First-principles data

intermetallic Mg3Ru2 (#213)
functional: r2SCAN
net moment per formula unit: 0.00 μB

intermetallic Th2Ir2In (#127)
functional: r2SCAN
net moment per formula unit: 0.00 μB

Nd3WO6(BO3) (#173)
functional: r2SCAN
remark: 4f moments left out
net moment per formula unit: 0.00 μB

intermetallic LuCo3 (#166)
functional: vdW-DF-cx
net moment per formula unit: 3.57 μB

Cu2ZnTiTe4 (copper zinc titanium telluride) (#121)
functional: HSE06+D3
net moment per formula unit: 0.00 μB

bismuth platinate pyrochlore
functional: r2SCAN
net moment per formula unit: 0.00 μB

half-Heusler TiCoSn
functional: BEEF-vdW
net moment per formula unit: 0.91 μB

Cs4La3CeS8 (cesium lanthanum cerium sulfide) (#166)
functional: r2SCAN+rVV10
net moment per formula unit: 1.00 μB

Mn9Ga5Al2 (P4/mmm)
functional: r2SCAN
net moment per formula unit: 0.00 μB

NaPuCO5 (#194)
functional: mBEEF
remark: other calculations of this phase find no net moment
net moment per formula unit: 3.00 μB

Bi2OS2 (#129)
functional: PBE
net moment per formula unit: 0.00 μB

Nb2SiC (#194)
functional: r2SCAN
net moment per formula unit: 0.00 μB

CuSiO2F2 (#74)
functional: r2SCAN+rVV10
net moment per formula unit: 0.00 μB

intermetallic Mn2Ni2Al (#139)
functional: r2SCAN+rVV10
net moment per formula unit: 0.00 μB

intermetallic HfTiMn2 (#123)
functional: r2SCAN
net moment per formula unit: 3.79 μB

Nb4Mo10P7S14 (#150)
functional: r2SCAN
net moment per formula unit: 0.00 μB